Calculated properties

BeGeAsP [Cc] by derived from HSE06, and from the study of doping limits (r2SCAN, against HSE06's band edges) → separation of the n-type and p-type Fermi-level pinning energies 1.58 eV